Computed values

| Formula | Symmetry | System | Theory | Remark | Result |
|---|---|---|---|---|---|
| Ni21B6Sb2 | Fm-3m | - | DFT (r2SCAN) | - | log moment slope with log volume 4.50; hydrostatic bulk modulus 233 GPa |
| YAg2Zn3(10-11) surface | No. 191 | terminated by YZn2 over Ag and, on the other side, terminated by Ag over Zn | DFT (r2SCAN) | - | mean surface energy 1.26 J/m²; mean tensile surface stress averaged over directions 0.7 N/m |
| Ca3AsCl3 | No. 221 | - | r2SCAN+rVV10 | - | energy above hull 0.0 meV/atom; cohesive energy 4.31 eV/atom; density 2.68 g/cm³ |
| HfTiSnC | No. 164 | - | DFT (r2SCAN) | - | interband ε2 (0.5 eV) 35; interband ε2 (0.75 eV) 33; interband ε2 (1 eV) 22; interband ε2 (1.25 eV) 18; interband ε2 (1.5 eV) 18; interband ε2 (2 eV) 16 |
| In3AlAs4 | P-43m | - | HSE06 + SOC | - | undoped Seebeck coefficient with scattering by density of states (600 K) -752 μV/K; undoped Seebeck coefficient with scattering by density of states (900 K) -488 μV/K |
| La3Mn2N6 | I4/mmm | - | DFT (r2SCAN) | - | unscreened plasma energy of free electrons 2.67 eV; least unscreened plasma energy over polarisations 0.26 eV; lowest plasmon 12.28 eV; sunlight absorbed by an opaque piece 64 %; daylight through a 10 nm film 47 %; width of hyperbolic range 0.58 eV |
| PbSb2Te4 | No. 166 | conduction electrons | r2SCAN + SOC | The undoped crystal's own electrons and holes change the coefficient by 10 μV/K or more up to 10¹⁸ per cm³ at 300 K, up to 10¹⁹ at 600 K and up to 10²⁰ at 900 K, and the second set's often at heavier doping and lower temperature too. Those values, of which some even have their sign reversed, hang on the gap, and on giving electrons and holes the same relaxation time. r2SCAN usually makes a gap too narrow. HSE06 gives these bands a gap of 0.12 eV | highest power factor over relaxation time (with a coefficient of at least 100 microvolt per K, 300 K) 2.2 ×10¹⁰ W/(m K² s) |
| CN | No. 58 | +0.5% equibiaxial strain in (010) | PBEsol+D3(BJ) | - | theoretical band gap 3.76 eV |
| YMg2ZrAu4 | No. 123 | - | PBEsol + SOC | - | plasma energy 4.9 eV; root mean square Fermi speed 0.56 ×10⁶ m/s; coupling weighted logarithmic mean phonon energy 5.6 meV; coupling weighted root mean square phonon energy 9.7 meV; lambda times mean square phonon energy 74 meV²; phonon energy below which half of lambda lies 5.0 meV |
| Lu6MoSb2 | No. 189 | - | r2SCAN+rVV10 | - | states at the Fermi level 0.26 per eV per atom |
| AgSn2TeS3 | No. 166 | - | r2SCAN+rVV10 | - | energy above hull 60 meV/atom; cohesive energy 3.46 eV/atom; density 5.25 g/cm³; formation energy with spin-orbit coupling -0.333 eV/atom |
| TiRhGa5 | No. 123 | - | DFT (r2SCAN) | - | shear modulus 44.8 GPa; Young's modulus 119 GPa; Poisson ratio 0.33; density 7.43 g/cm³; hydrostatic bulk modulus 119 GPa; universal anisotropy index 0.48 |
| Zr3Ir4Ge2Si2 | Immm | - | DFT (r2SCAN) | - | reflectance (450 nm) 49 %; reflectance (550 nm) 47 %; reflectance (633 nm) 49 %; reflectance (650 nm) 49 % |
| K5CuPoO2 | P4/mmm | - | r2SCAN+rVV10 | - | electron mass (in the ab plane) 1.4 m_e; electron mass (along c) 0.58 m_e |
| Al2PSb | No. 160 | - | hybrid DFT (HSE06) | - | lattice constant a 4.110 Å; lattice constant c 40.48 Å; density 3.477 g/cm³; mean distance to the nearest neighbour 2.466 Å; shortest distance from Al to its first shell of neighbours 2.372 Å; longest distance from Al to its first shell of neighbours 2.657 Å |
| TaV2Co5(100) surface | No. 139 | 3.6-Å-thick slab | hybrid DFT (HSE06) | doubtful: it includes the strain energy of another functional's geometry | surface energy 2.93 J/m2 |
| MnCo2Fe8 | No. 12 | - | PBEsol+DMFT | - | largest lasting moment of a d shell in the paramagnet 1.885 μB; largest instantaneous moment of a d shell 2.658 μB |
| a-B71N29 (ρ = 2.458 g/cm³) | - | - | r2SCAN+rVV10 | a learned potential made the glass | Cahill-Pohl minimum thermal conductivity at 300 K 1.9 W/(m K); Cahill-Pohl minimum thermal conductivity at high temperature 3.8 W/(m K); longitudinal speed of sound 12.3 km/s; transverse speed of sound 7.30 km/s |
| Rb2SrI2Cl2 | I4/mmm | - | r2SCAN+rVV10 | - | electron effective mass 0.37 m_e |
| benitoite-type BaZrSi3O9(10-10) surface | - | - | DFT (r2SCAN) | may be polar | surface energy 1.62 J/m2 |
| CdZnTe2 | P-4m2 | interstitial Te | r2SCAN+rVV10 with HSE06 band edges | - | zero phonon line (electron capture at charge +1) 1.58 eV; relaxation energy (electron capture at charge +1) 0.16 eV; mean phonon energy (electron capture at charge +1) 18 meV; lower bound on the Huang Rhys factor (electron capture at charge +1) 9.1; classical barrier to nonradiative capture (electron capture at charge +1) 3.16 eV; emission peak if radiative (electron capture at charge +1) 1.42 eV |
| NiSi2/Si(110) Schottky contact, with segregated Al | - | - | r2SCAN with HSE06 band edges | this method failed its lab check | electron barrier 0.45 eV; hole barrier 0.67 eV |
| Hg7InS6Cl5 | No. 2 | - | DFT (r2SCAN) | - | formation energy -0.60 eV/atom |
| Sn-doped MoSi2(110)/Si(001) interface (Sn on Si site) | - | 1.12·10¹⁴ at./cm² | DFT (r2SCAN) | an idealized interface; this method failed its lab check | electron barrier 0.57 eV; hole barrier 0.21 eV |
| Li3HfV2S6 | No. 12 | - | DFT (r2SCAN) | - | energy above hull 0.0 meV/atom; cohesive energy 4.74 eV/atom; density 4.09 g/cm³; formation energy with spin-orbit coupling -1.554 eV/atom |
| Ti4SiCN2 | No. 25 | - | DFT-PBEsol | - | volume 12.7 Å³/atom |
| BeAu2GeO4 | No. 82 | - | vdW-DF3-opt2 | - | density of states within about 0.4 eV of the Fermi level 0.504 states/eV per atom |
| Sr3Lu4O9 | No. 155 | - | DFT (r2SCAN) | - | electrons per atom (filled shells, Lu 5d) 1.3; band centre from the valence band top (filled shells, Lu 5d) -2.41 eV; electrons per atom (filled shells, Lu 4f) 14; band centre from the valence band top (filled shells, Lu 4f) -1.61 eV; electrons per atom (filled shells, O 2p) 5.1; band centre from the valence band top (filled shells, O 2p) -1.81 eV |
| Mg3ZnO4 | No. 187 | +2% uniaxial strain parallel to [11-20] | DFT-PBEsol | - | lowest optical phonon at the zone centre (negative if imaginary) 149.0 cm⁻¹; mean lattice thermal conductivity at 300 K 27.73 W/(m K); lattice thermal conductivity across the c axis at 300 K 25.81 W/(m K); lattice thermal conductivity along the c axis at 300 K 31.59 W/(m K); mean lattice thermal conductivity at 300 K with a single isotope of each element 28.78 W/(m K) |
| Mn3(PO4)2 | No. 14 | - | r2SCAN+U | - | rms displacement at 298 K (Mn, a) 0.098 Å; rms displacement at 298 K (Mn, b) 0.102 Å; rms displacement at 298 K (Mn, c) 0.090 Å; rms displacement at 298 K (P, a) 0.073 Å; rms displacement at 298 K (P, b) 0.072 Å; rms displacement at 298 K (P, c) 0.079 Å |
| La3RhIn3Sn2 | No. 189 | - | PBEsol + SOC | - | phonon energy below which half of the resistivity at 77 K lies 12 meV |
| Zr3WMn8 | No. 1 | - | DFT (r2SCAN) | - | net spin moment (with spin-orbit coupling) 4.74 μB per formula unit |